DFT results

- Dy-Pd-Cu-Au compound DyPdCu3Au (R3m, No. 160): GGA-PBEsol volume of the unit cell (hexagonal axes, 18 atoms) 275.1 Å³
- IrRuO4 (Cmmm): SevenNet-l3i5 (machine-learned potential) volume of the unit cell (12 atoms) 131.4 Å³
- Hf2S3Se (Pm): r2SCAN+rVV10 volume of the unit cell 138.9 Å³, number of formula units Z 1
- Ca-Ru-Ni-Ga compound CaRuNiGa2 (I-4m2, No. 119): AM05 volume of the unit cell 171.5 Å³, number of formula units Z 2
- orthorhombic ruthenium diboride: mBEEF volume of the unit cell 52.96 Å³, number of formula units Z 2
- pyrite iron disulphide: r2SCAN+rVV10 volume of the unit cell 156.2 Å³, number of formula units Z 4
- In3BP2Sb2 (Pm, No. 6): GGA-PBEsol volume of the unit cell 181.9 Å³, number of formula units Z 1
- Cu2MgGeTe3S (Cm, No. 8): r2SCAN+rVV10 volume of the unit cell (Z = 2) 408.2 Å³, volume per atom 25.51 Å³
- AcInSn2Br8 (actinium indium tin bromide) (P-1, No. 2): r2SCAN+rVV10 volume of the unit cell (12 atoms) 444.0 Å³
- Ta-Mo compound Ta5Mo11 (Pm, No. 6): r²SCAN volume of the unit cell (Z = 1) 260.3 Å³
- CoNi8Sn2S2 (I-4m2): r²SCAN volume of the unit cell 338.5 Å³, number of formula units Z 2
- Zr4CN3 (P4/mmm): r2SCAN+D3(BJ) volume of the unit cell 97.50 Å³, number of formula units Z 1
- NaBaFeAmO6 (F-43m, No. 216): r2SCAN+U volume of the unit cell 540.4 Å³, number of atoms in the cell 40, volume per atom 13.51 Å³
- NiHf2O5 (nickel hafnium oxide) (C2/m, No. 12): r2SCAN+U volume of the unit cell (160 atoms) 1901 Å³, volume per atom 11.88 Å³
- YNb3O6 (yttrium niobium oxide) (P-62m, No. 189): r²SCAN volume of the unit cell (10 atoms) 127.8 Å³
- Mg-Bi compound Mg11Bi8 (P-3m1, No. 164): r2SCAN+rVV10 volume of the unit cell 548.0 Å³, number of formula units Z 1
- Au-Ag-In compound Au4AgIn (Cmmm, No. 65): r²SCAN volume of the unit cell 218.7 Å³, number of formula units Z 2
- Co-Pt-Al compound CoPt3Al2 (Cm, No. 8): PET-OMat-S (machine-learned potential) volume of the unit cell 171.8 Å³, number of formula units Z 2
- MgAlBr6 (Fm-3m): MACE-MPA-0 (machine-learned potential) volume of the unit cell (32 atoms) 1104 Å³
- LiCa2C3H (P4/mbm, No. 127): r²SCAN volume of the unit cell (Z = 2) 172.9 Å³, volume per atom 12.35 Å³
- V-Cu-Pd compound V6CuPd (Pm-3, No. 200): GGA-PBEsol volume of the unit cell (Z = 1) 103.9 Å³
- AuBiCl4 (gold bismuth chloride) (C2/m, No. 12): PET-MAD-S 1.6+D3(BJ) (machine-learned potential) volume of the unit cell (12 atoms) 332.0 Å³
- CH4O3Se (P-1, No. 2): r2SCAN+rVV10 volume of the unit cell 193.5 Å³, number of formula units Z 2
- A15 columbium: revTPSS volume of the unit cell (8 atoms) 147.2 Å³, volume per atom 18.40 Å³